- Ta4FePt (P4/mcc): r2SCAN bulk modulus 229 GPa
- SrAg2SnSe3S (P1): r2SCAN+rVV10 bulk modulus 40 GPa
- NaAlSnTe2Se2 (C2): PET-OMat-S (machine-learned potential) bulk modulus 14 GPa
- CaLaCu (Cmcm): r2SCAN bulk modulus 27 GPa